Simulation summary

We ran Eliashberg theory (on r²SCAN's linear response, with PBEsol's spin-orbit correction) on TaW₂ (Fmmm, orthorhombic) and found that its γ (r2SCAN, with SOC correction if any) is 2.99 mJ/(mol K²), its anisotropic Migdal–Eliashberg critical temperature T_c (r²SCAN, SOC-corrected where applicable) is 0.0 K, its r2SCAN electron-phonon coupling constant λ including any spin-orbit correction is 0.18, its r2SCAN superconducting transition temperature from isotropic Eliashberg theory including any spin-orbit correction is 0.0 K, its λ⟨ω²⟩ is 63.7 meV² and its r2SCAN logarithmically averaged phonon energy ħω_log, with the spin-orbit coupling correction if any is 17.2 meV.
We ran HISS on a (001)-oriented Sc₅SnBi₄ surface (I4/m, tetragonal) (d_slab = 8.9 Å) and found that its DOS within ~0.2 eV of E_F is 0.309 states/eV per atom.
We ran r²SCAN with HSE06 band edges on HfRu on Ge(111) (remark: this method failed its lab check) and found that its electron barrier height is 0.51 eV and its hole barrier height is 0.14 eV.
We ran r²SCAN on Ca₃Au₇Sn₂Ge₂ (Imm2, orthorhombic) and found that its minimum gold–germanium bond distance d_min is 2.52 Å, its minimum tin–germanium bond distance d_min is 2.74 Å, its minimum gold–tin bond distance d_min is 2.80 Å, its nearest-neighbour Au–Au distance is 2.90 Å and its minimum calcium–gold bond distance d_min is 3.01 Å.
When a Hg-on-Zn substitution (Hg_Zn) in Cu₄Zn₄Al (I4/mmm, tetragonal) (1 of 12 replaced) is calculated with SCAN+rVV10, the DOS within ~0.4 eV of E_F is 0.237 states/eV per atom.
We ran r²SCAN on Nd5Co19B6 (P6/mmm) and found that its worst-axis ρ_0λ is 47.4 ×10⁻¹⁶ Ω m² and its transport spin polarization is 27 %.
We ran r²SCAN on the 119Sn Mössbauer effect in K₂In₂SnO₆ (C2/m, monoclinic) and found that its Sn Mössbauer isomer shift with respect to CaSnO₃ or SnO₂ is 0.29 mm/s, its Sn Mössbauer ΔE_Q is -0.54 mm/s, its Sn-site V_zz is 6.51 ×10²¹ V/m² and its electric field gradient asymmetry η at the tin nucleus is 0.17.
When Tl₃Ce₂USe₆ (C2/m, monoclinic) is calculated with r²SCAN+rVV10, the Ce spin moment magnitude (with SOC) is 1.04 μ_B and the U spin moment magnitude (with SOC) is 2.45 μ_B.
When Ti2CoB2 (Cmmm) is calculated with r²SCAN, the real part ε_1 of the complex permittivity for 633 nm light is 9.5 and the imaginary relative permittivity (2nk) at 633 nm is 18.
We ran r²SCAN on Hf8Co3Pd (C222) and found that its ⟨q_Bader⟩(Hf) is 0.93 e, its ⟨q_Bader⟩(Co) is -1.81 e and its ⟨q_Bader⟩(Pd) is -2.00 e.
When V₂O₄(SO₄) (Pnma, orthorhombic) is calculated with r²SCAN+rVV10 shifted to the HSE06 gap, the long-wavelength refractive index is 2.12, the high-frequency dielectric constant ε_∞ is 4.49, the index of refraction at 589 nm is 2.25, the birefringence in the long-wavelength limit is 0.055, the birefringence (λ = 589 nm) is 0.088 and the optical absorption edge at 1 μm⁻¹ (direct transitions only) is 3.05 eV.
We ran r²SCAN on FrBi₄F₁₃ (I4̄, tetragonal) and found that its m_e* (∥ ab) is 4.1 m_0 and its conduction-band effective mass along c is 0.99 m_0.